Al3Ga4N4As3 (Imm2) was studied in revTPSS, where its density of states N(E) averaged over approximately E_F ± 0.4 eV equals 0.102 states/eV per atom.
CuReV₂As₂ (Imma, No. 74) was studied in r2SCAN, where its density of states N(E) averaged over approximately E_F ± 0.4 eV equals 0.486 states/eV per atom and its largest normal-mode wavenumber at the simulation cell's Brillouin-zone center equals 327.0 1/cm.
TiCu2Al (P63/mmc) was studied in MS-PBEl, where its density of states N(E) averaged over approximately E_F ± 0.4 eV equals 0.436 states/eV per atom.
Within HSE06, Mo₅W₂C₇ (P6̄m2, No. 187) is found to have a density of states N(E) averaged over approximately E_F ± 0.4 eV of 0.145 states/eV per atom, a G_Hill of 291.6 GPa, an E_VRH of 704.1 GPa, an elastic stiffness constant C11 of 725.6 GPa, an elastic stiffness constant C12 of 240.7 GPa and an elastic stiffness constant C13 of 176.0 GPa.
Within HSE06, neutral Pd_Au in Au₂Pd₃Pt (P4/mmm, No. 123) (supercell of 24 atoms) is found to have a density of states N(E) averaged over approximately E_F ± 0.4 eV of 0.801 states/eV per atom.
Al₄Cu₃PdLa₂ (C222, No. 21) was studied in HISS, where its density of states N(E) averaged over approximately E_F ± 0.4 eV equals 0.524 states/eV per atom.
Pb₅Si₁₀C (P3m1, No. 156) was studied in optB88-vdW, where its density of states N(E) averaged over approximately E_F ± 0.4 eV equals 0.267 states/eV per atom.
Within r2SCAN+D3(BJ), Pt₃V₂S₆Se₄ (P3m1, No. 156) (constrained to the Nb₂Pt₃S₆Se₄ lattice) is found to have a density of states N(E) averaged over approximately E_F ± 0.4 eV of 0.355 states/eV per atom, a spin polarisation near the Fermi level of 71.83 % and a maximum local spin moment of 1.448 μ_B.
C₃H₆N₁₀Te₃ (P1, No. 1) (under 2 GPa pressure) was studied in TASK, where its density of states N(E) averaged over approximately E_F ± 0.4 eV equals 0.127 states/eV per atom.
Zr2STe2Se (Cm) was studied in LDA, where its density of states N(E) averaged over approximately E_F ± 0.4 eV equals 0.202 states/eV per atom.
Within r2SCAN+rVV10, RhCoRu2Ni2 (Cm) is found to have a density of states N(E) averaged over approximately E_F ± 0.4 eV of 1.165 states/eV per atom, a spin polarisation near the Fermi level of -10.34 % and a maximum local spin moment of 2.033 μ_B.
Within MS-B86bl, Pt_Au (11-fold site) in Ag₇Au₄ (P6̄m2, No. 187) (1 of 16 replaced) is found to have a density of states N(E) averaged over approximately E_F ± 0.4 eV of 0.284 states/eV per atom.
Sn₂CuSb₃ (Cm, No. 8) (under biaxial strain of +1% in the (001) plane) was studied in SCAN+rVV10, where its density of states N(E) averaged over approximately E_F ± 0.4 eV equals 0.230 states/eV per atom.
Ba5Sr3Ca2Zn2 (I4mm) (I4mm order with 47% unlike pairs) was studied in HSE12s+SOC, where its density of states N(E) averaged over approximately E_F ± 0.4 eV equals 1.043 states/eV per atom.